Computed values

| formula | symmetry | functional | result |
|---|---|---|---|
| Rb5AuO | C2/c | r2SCAN | energy above hull 27 meV/atom; cohesive energy 1.97 eV/atom; states at Fermi level 0.38 per eV per atom; unenhanced Sommerfeld coefficient 6.37 mJ/(mol K²); density 3.16 g/cm³; formation energy with spin-orbit coupling -0.525 eV/atom |
| CuNi₄Si | C2/m | r2SCAN | energy above hull 94 meV/atom; cohesive energy 4.73 eV/atom; states at Fermi level 0.61 per eV per atom; unenhanced Sommerfeld coefficient 8.64 mJ/(mol K²); density 8.49 g/cm³ |